Calculated properties

r2SCAN, for the best-conducting or the mean polarisation gives LiMg2SbP (Cm) a ħω_p of the lowest plasmon (most conductive polarisation or polarisation average) of 2.22 eV.
r2SCAN+rVV10 predicts that amorphous Hf80Zr20 oxynitride with 50% N (remark: a learned potential made the glass) has a 300 K min. thermal conductivity (Cahill-Pohl) of 0.92 W/mK, a κ_min (Cahill-Pohl, high-T limit) of 1.0 W/mK, a longitudinal wave velocity of 4.99 km/s and a S-wave velocity of 2.54 km/s.
r2SCAN+rVV10 predicts that a film of hcp Er(10-11) on monoclinic Ba2Bi2O5(011) (remark: this method failed a lab check: work of separation) has an ideal work of separation of 3.20 J/m^2.
r²SCAN predicts that CaNiSi2 (Cmmm) has a theoretical density of 3.850 g/cm^3, an average nearest-neighbour interatomic distance of 2.480 angstrom, a unit-cell parameter a of 3.923 angstrom, a b of 16.66 angstrom, a unit-cell edge length c of 4.089 angstrom and a minimum distance from Ni to any other atom of 2.273 angstrom.